First-principles data

Ge1 O8 Si2 Sn1 (Cmmm, No. 65) was studied in PBEsol, where its volume of the conventional unit cell equals 222.8 Å³ and its number of atoms in the cell equals 24.
Cl3 Cs2 Na1 (P3̄m1, No. 164) was studied in PBEsol, where its cell volume V (Z = 1) equals 203.1 Å³.
C₅H₄N₂O₂ (P2₁/m, No. 11) was studied in r²SCAN+D3(BJ), where its unit cell volume equals 247.3 Å³ and its number of formula units Z equals 2.
Within r²SCANh, La1 O6 Sb1 Zr1 (P312, No. 149) is found to have a conventional cell volume (Z = 1) of 130.0 Å³.